DFT results

crystal	space group	theory	result
FrLiNd2O4	Cmcm	DFT-r2SCAN	electron density of states mass 0.74 m_e; effective density of conduction states at 300 K 1.6e+19 per cm³; distance to the next conduction band 0.23 eV; hole mass 5.1 m_e; hole density of states mass 6.7 m_e; effective density of valence states at 300 K 4.4e+20 per cm³
orthorhombic K<sub>4</sub>SnO<sub>3</sub>	Pbca	DFT-r2SCAN	electron density of states mass 2.4 m_e; effective density of conduction states at 300 K 9.1e+19 per cm³; distance to the next conduction band 0.00 eV; hole mass 2.2 m_e; hole density of states mass 2.6 m_e; effective density of valence states at 300 K 1.1e+20 per cm³
rhombohedral Li<sub>3</sub>Sc<sub>3</sub>ZrSe<sub>8</sub>	R-3m	DFT-r2SCAN	electron density of states mass 1.0 m_e; effective density of conduction states at 300 K 2.7e+19 per cm³; distance to the next conduction band 0.02 eV; hole mass 0.53 m_e; hole density of states mass 1.3 m_e; effective density of valence states at 300 K 3.8e+19 per cm³
cubic AgBi<sub>5</sub>Te<sub>8</sub>	F-43m	r2SCAN+rVV10	electron density of states mass 0.82 m_e; effective density of conduction states at 300 K 1.9e+19 per cm³; distance to the next conduction band 0.32 eV; hole mass 1.2 m_e; hole density of states mass 6.1 m_e; effective density of valence states at 300 K 3.8e+20 per cm³
rhombohedral Ba<sub>2</sub>MgC<sub>6</sub>O<sub>6</sub>N<sub>6</sub>	R-3	DFT-r2SCAN	electron density of states mass 4.1 m_e; effective density of conduction states at 300 K 2e+20 per cm³; distance to the next conduction band 0.17 eV; hole mass 9.8 m_e; hole density of states mass 15 m_e; effective density of valence states at 300 K 1.4e+21 per cm³
PuBa5N4F2	Amm2	DFT-r2SCAN	electron density of states mass 0.36 m_e; effective density of conduction states at 300 K 5.4e+18 per cm³; distance to the next conduction band of its spin 0.66 eV; distance to the conduction bottom of the other spin 0.12 eV; hole mass 4.0 m_e; hole density of states mass 4.0 m_e
triclinic Sr<sub>2</sub>ZnNi<sub>2</sub>(PO<sub>4</sub>)<sub>4</sub>	P1	r2SCAN+U	electron density of states mass 4.2 m_e; effective density of conduction states at 300 K 2.2e+20 per cm³; distance to the next conduction band of its spin 0.09 eV; distance to the conduction bottom of the other spin 2.27 eV; hole mass 12 m_e; hole density of states mass 5.6 m_e
orthorhombic Ca<sub>4</sub>Mn<sub>2</sub>Al<sub>2</sub>O<sub>11</sub>	Fmmm	r2SCAN+U	electron density of states mass 1.6 m_e; effective density of conduction states at 300 K 5.2e+19 per cm³; distance to the next conduction band of its spin 0.00 eV; hole mass 1.5 m_e; hole density of states mass 2.0 m_e; effective density of valence states at 300 K 7e+19 per cm³
triclinic Sr<sub>2</sub>Cr<sub>3</sub>O<sub>8</sub>	P-1	r2SCAN+U	electron density of states mass 2.9 m_e; effective density of conduction states at 300 K 1.3e+20 per cm³; distance to the next conduction band of its spin 0.30 eV; distance to the conduction bottom of the other spin 1.86 eV; hole mass 3.1 m_e; hole density of states mass 3.4 m_e
orthorhombic Sr<sub>2</sub>CuF<sub>6</sub>	Pba2	DFT-r2SCAN	electron density of states mass 11 m_e; effective density of conduction states at 300 K 9.1e+20 per cm³; distance to the next conduction band of its spin 0.00 eV; distance to the conduction bottom of the other spin 3.67 eV; hole mass 50 m_e; hole density of states mass 11 m_e
monoclinic FeP<sub>4</sub>	P2<sub>1</sub>/c	DFT-r2SCAN	electron density of states mass 1.4 m_e; effective density of conduction states at 300 K 4.1e+19 per cm³; distance to the next conduction band 0.38 eV; hole mass 0.79 m_e; hole density of states mass 1.6 m_e; effective density of valence states at 300 K 5e+19 per cm³
Cs3Ag3Sb2	R-3m	r2SCAN+rVV10	electron density of states mass 0.43 m_e; effective density of conduction states at 300 K 7.1e+18 per cm³; distance to the next conduction band 0.31 eV; hole mass 0.89 m_e; hole density of states mass 3.3 m_e; effective density of valence states at 300 K 1.5e+20 per cm³
monoclinic Na<sub>2</sub>SnF<sub>4</sub>	C2/c	DFT-r2SCAN	electron density of states mass 1.1 m_e; effective density of conduction states at 300 K 2.9e+19 per cm³; distance to the next conduction band 0.37 eV; hole mass 6.3 m_e; hole density of states mass 14 m_e; effective density of valence states at 300 K 1.4e+21 per cm³
orthorhombic U<sub>3</sub>O<sub>7</sub>F	Amm2	r2SCAN+U	electron density of states mass 9.0 m_e; effective density of conduction states at 300 K 6.8e+20 per cm³; distance to the next conduction band of its spin 0.01 eV; hole density of states mass 28 m_e; effective density of valence states at 300 K 3.8e+21 per cm³; distance to the next valence band of its spin 0.13 eV
tetragonal HgGa<sub>2</sub>Po<sub>4</sub>	I-4	r2SCAN+rVV10	electron density of states mass 0.025 m_e; effective density of conduction states at 300 K 1e+17 per cm³; distance to the next conduction band 1.13 eV; hole mass 0.36 m_e; hole density of states mass 0.75 m_e; effective density of valence states at 300 K 1.6e+19 per cm³
cubic Cm<sub>2</sub>Zr<sub>2</sub>O<sub>7</sub>	Fd-3m	DFT-r2SCAN	electron density of states mass 0.60 m_e; effective density of conduction states at 300 K 1.2e+19 per cm³; distance to the next conduction band of its spin 0.97 eV; hole mass 4.7 m_e; hole density of states mass 4.8 m_e; effective density of valence states at 300 K 2.6e+20 per cm³
Sr2NpO5	C2/c	DFT-r2SCAN	electron density of states mass 11 m_e; effective density of conduction states at 300 K 9e+20 per cm³; distance to the next conduction band of its spin 0.00 eV; hole density of states mass 40 m_e; effective density of valence states at 300 K 6.3e+21 per cm³; distance to the next valence band of its spin 0.00 eV
monoclinic C<sub>9</sub>H<sub>3</sub>Co<sub>2</sub>FO<sub>6</sub>	C2/c	r2SCAN+rVV10	electron density of states mass 24 m_e; effective density of conduction states at 300 K 3e+21 per cm³; distance to the next conduction band of its spin 0.00 eV; hole mass 24 m_e; hole density of states mass 20 m_e; effective density of valence states at 300 K 2.2e+21 per cm³
TlZnPuS3	Cmcm	r2SCAN+rVV10	electron density of states mass 4.4 m_e; effective density of conduction states at 300 K 2.3e+20 per cm³; distance to the next conduction band of its spin 0.10 eV; distance to the conduction bottom of the other spin 0.98 eV; hole mass 1.6 m_e; hole density of states mass 1.9 m_e
half-Heusler HfRhAs	F-43m	DFT-r2SCAN	electron density of states mass 0.26 m_e; effective density of conduction states at 300 K 3.2e+18 per cm³; distance to the next conduction band 1.44 eV; hole mass 0.40 m_e; hole density of states mass 1.3 m_e; effective density of valence states at 300 K 3.9e+19 per cm³
orthorhombic RaPdO<sub>2</sub>	Cmcm	DFT-r2SCAN	electron density of states mass 4.7 m_e; effective density of conduction states at 300 K 2.5e+20 per cm³; distance to the next conduction band 0.27 eV; hole mass 1.0 m_e; hole density of states mass 3.3 m_e; effective density of valence states at 300 K 1.5e+20 per cm³
tetragonal Na<sub>2</sub>BaTa<sub>2</sub>O<sub>7</sub>	I4/mmm	DFT-r2SCAN	electron density of states mass 1.2 m_e; effective density of conduction states at 300 K 3.4e+19 per cm³; distance to the next conduction band 0.07 eV; hole mass 3.1 m_e; hole density of states mass 4.5 m_e; effective density of valence states at 300 K 2.4e+20 per cm³
cubic RaSrBiFeO<sub>6</sub>	F-43m	r2SCAN+U	electron density of states mass 0.24 m_e; effective density of conduction states at 300 K 3e+18 per cm³; distance to the next conduction band of its spin 1.39 eV; hole mass 0.68 m_e; hole density of states mass 1.8 m_e; effective density of valence states at 300 K 5.9e+19 per cm³
monoclinic K<sub>2</sub>PbPuTe<sub>4</sub>	P2/m	r2SCAN+rVV10	electron density of states mass 13 m_e; effective density of conduction states at 300 K 1.2e+21 per cm³; distance to the next conduction band of its spin 0.00 eV; hole mass 1.2 m_e; hole density of states mass 2.6 m_e; effective density of valence states at 300 K 1e+20 per cm³